First-principles data

Calculations on C2Cl4N3P (Cmcm) (at 1 GPa) with TASK (remark: doubtful) yield a m_h* (harmonic average over directions) of 2.035 m0. With r2SCAN, we obtain for ordered Ga0.5In0.5CrO4 (P-3m1) a m_h* (harmonic average over directions) of 1.197 m0. Calculations on AgAl2Sc3Se8 (R3m) with PBEsol (remark: doubtful: the gap is so narrow that the bands may be inverted) yield a m_h* (harmonic average over directions) of 0.353 m0. Calculations on ordered Al0.625Ga0.375N (C222) (-0.75% axial strain in the [100] direction) with PBEsol (remark: doubtful) yield a m_h* (harmonic average over directions) of 0.728 m0. With HISS+SOC, we obtain for ordered CuCNSe0.75S0.25 (R3m) a m_h* (harmonic average over directions) of 0.557 m0. Calculations on MoW2Se6 (P-6m2) with GFN1-xTB (tight binding) (remark: doubtful: it relaxed to a cell whose proportions differ from the given one's by over 8%) yield a m_h* (harmonic average over directions) of 0.770 m0. With r2SCAN, we obtain for HgPbCs2Cl6 (Fm-3m) (-3.6% axial strain in the [111] direction) a m_h* (harmonic average over directions) of 0.482 m0, a strain energy of 3.090 meV per atom and a σ (uniaxial, tension positive) of -0.793 GPa. Calculations on Br (Cmce) (at 4 GPa) with LDA (remark: doubtful) yield a m_h* (harmonic average over directions) of 0.212 m0. Calculations on Lu2C2N4O (C2/c) (using the La2C2N4O cell parameters) with PBEsol yield a m_h* (harmonic average over directions) of 1.384 m0. Calculations on Kr (Fm-3m) (at 2 GPa) with rVV10 (remark: doubtful) yield a m_h* (harmonic average over directions) of 1.198 m0. With PBEsol, we obtain for InSeO3F (P-1) a m_h* (harmonic average over directions) of 1.817 m0. With LDA+SOC, we obtain for rock-salt sodium bromide (-2% axial strain in the [110] direction) a m_h* (harmonic average over directions) of 0.894 m0. Calculations on Sn2Hf3S3Se7 (P3m1) with rev-vdW-DF2 yield a m_h* (harmonic average over directions) of 0.535 m0. With PBEsol, we obtain for BiScCa2O6 (Fm-3m) (remark: doubtful) a m_h* (harmonic average over directions) of 1.151 m0. With WC, we obtain for BiInPd2Ti2 (I-42d) a m_h* (harmonic average over directions) of 0.978 m0. With PBEsol, we obtain for ordered SrZn0.25Hg0.75O2 (R-3m) a m_h* (harmonic average over directions) of 1.239 m0 and an energy relative to the composition-weighted average of SrZnO2 and SrHgO2 in their R-3m forms of 6.417 meV per atom. With r2SCAN, we obtain for ordered Mg0.5Hg0.5Se0.25Te0.75 (P-4m2) a m_h* (harmonic average over directions) of 0.259 m0. Calculations on AlScCu2S3Se (P1) with r2SCAN (remark: doubtful) yield a m_h* (harmonic average over directions) of 1.746 m0. Calculations on H2InCl5 (P1) with r2SCAN+D3(BJ) yield a m_h* (harmonic average over directions) of 1.911 m0. With r2SCAN+rVV10, we obtain for ZnCdAs2O7 (Cc) a m_h* (harmonic average over directions) of 1.544 m0. Calculations on Sn3S5Se (Cm) with rev-vdW-DF2 (remark: doubtful) yield a m_h* (harmonic average over directions) of 0.628 m0. Calculations on ordered Mg0.25Zn0.25Hg0.5Te (I-42m) with PBEsol yield a m_h* (harmonic average over directions) of 0.089 m0, a shear modulus (VRH average) of 15.21 GPa, an isotropic Young's modulus in the Voigt–Reuss–Hill (VRH) scheme of 40.74 GPa, a single-crystal elastic constant C11 of 55.64 GPa and a single-crystal elastic constant C12 of 36.72 GPa. With mTASK, we obtain for Al7P5As2 (R3m) a m_h* (harmonic average over directions) of 0.470 m0. Calculations on Te2SeO7 (Pmn2_1) with rVV10 yield a m_h* (harmonic average over directions) of 1.939 m0, a shear modulus (VRH average) of 17.00 GPa, an isotropic Young's modulus in the Voigt–Reuss–Hill (VRH) scheme of 43.42 GPa and a ν_VRH of 0.277. With PBEsol, we obtain for GdOH (R-3m) (ε_biax = +1.5% in the (0001) plane) a m_h* (harmonic average over directions) of 0.775 m0, a maximum spin magnetic moment on a single atom of 6.777 μ_B, a strain energy of 4.127 meV per atom and an average in-plane normal stress (+ tensile, − compressive) of 3.597 GPa. With r2SCAN+D3(BJ)-ATM, we obtain for TaCa2RbO5 (Immm) (remark: doubtful) a m_h* (harmonic average over directions) of 2.128 m0. Calculations on PbLi2GeCl6 (R3) with r2SCAN yield a m_h* (harmonic average over directions) of 4.684 m0, a shear modulus (VRH average) of 7.13 GPa, an isotropic Young's modulus in the Voigt–Reuss–Hill (VRH) scheme of 18.46 GPa, a single-crystal elastic constant C11 of 29.05 GPa, a single-crystal elastic constant C12 of 15.09 GPa and a single-crystal elastic constant C13 of 7.04 GPa. With vdW-DF-C09, we obtain for ZnCs2GeTe4 (I-42m) a m_h* (harmonic average over directions) of 0.448 m0. Calculations on SrSb2HfO6 (R3) with PBEsol (remark: doubtful) yield a m_h* (harmonic average over directions) of 4.813 m0. With r2SCAN, we obtain for Na2TlPS4 (I-42m) (remark: doubtful) a m_h* (harmonic average over directions) of 0.777 m0. With LDA, we obtain for C10Br8N2 (P2_1/c) (at 3 GPa) a m_h* (harmonic average over directions) of 2.078 m0. With PBEsol, we obtain for KHBr2 (I4/mcm) (+3% shear strain between [001] and [100]) a m_h* (harmonic average over directions) of 0.974 m0, a strain energy of 0.406 meV per atom and a shear stress τ of 0.158 GPa.